Simulation summary

| Formula | Space group | Method | Spin contribution to the V magnetic moment [Bohr magnetons] |
|---|---|---|---|
| C15 V2Zr | No. 227 | vdW-DF-cx | 0.00 |